{"formula": "zinc fluorotitanate", "sg": "R-3", "xc": "DFT-r2SCAN", "phonon-induced slope of E_g(T) at 300 K without thermal expansion [meV/K]": -1.76, "electron-phonon zero-point renormalization of the band gap (fixed lattice) [meV]": -1274, "vibrational correction to the static bandgap at 300 K without lattice expansion [meV]": -1565}
{"formula": "gallium(III) nitride", "case": "V_N–Mn_Ga", "xc": "DFT-HSE06", "spin magnetic moment in the +3 charge state [Bohr magnetons]": 4, "spin magnetic moment in the +2 charge state [Bohr magnetons]": 3, "spin magnetic moment in the +1 charge state [Bohr magnetons]": 4, "spin magnetic moment in the 0 charge state [Bohr magnetons]": 5, "spin magnetic moment in the -1 charge state [Bohr magnetons]": 4}
{"formula": "AgAlSe2(101)/Bi2O2Se(112) stack", "xc": "r²SCAN+rVV10 with HSE06 band edges", "VBO (AgAlSe2 − Bi2O2Se) [eV]": 0.02}
{"formula": "La4InGa3", "sg": "R-3m", "xc": "DFT-r2SCAN", "reflectivity for light of wavelength 450 nm [%]": 60, "reflectivity for light of wavelength 550 nm [%]": 65, "reflectivity for light of wavelength 633 nm [%]": 59, "reflectivity for light of wavelength 650 nm [%]": 59}